First-principles data

AuInSTe (I212121, no. 24)
functional: MACE-MPA-0+D3(BJ) (machine-learned potential)
remark: without LO-TO splitting
highest-frequency Γ mode without LO–TO splitting: 279 1/cm